{"compound": "Zr₄RuAlC₂", "space_group": "P-6m2", "method": "r2SCAN meta-GGA", "unit cell volume (Z = 1) [Å³]": 131.8}
{"compound": "MgGe2O5", "space_group": "Pmma", "method": "HSE06 hybrid DFT", "conventional cell volume (16 atoms) [Å³]": 203.5}
{"compound": "W₃Co₂Al₃", "space_group": "P-62m", "method": "GGA-PBEsol", "unit cell volume (8 atoms) [Å³]": 113.0, "volume per atom [Å³]": 14.13}
{"compound": "Mo₉NiSi₆", "space_group": "I-42m", "method": "GGA-PBE", "unit cell volume [Å³]": 451.8, "number of formula units Z": 2, "volume per atom [Å³]": 14.12}
{"compound": "SnS₂", "space_group": "Imma", "method": "PBE+D3(BJ)", "cell volume V [Å³]": 557.2, "number of atoms in the cell": 24, "volume per atom [Å³]": 23.22}
{"compound": "Li₂O₃", "space_group": "C2/m", "method": "SevenNet-l3i5 (machine-learned potential)", "unit cell volume [Å³]": 194.2, "number of atoms in the cell": 20, "volume per atom [Å³]": 9.708}
{"compound": "MoO₃", "space_group": "P6/mmm", "method": "PET-OMat-S (machine-learned potential)", "unit cell volume [Å³]": 181.9, "number of formula units Z": 3}
{"compound": "Co₅Al", "space_group": "P-62m", "method": "DFT-LDA", "cell volume V (Z = 1) [Å³]": 62.50}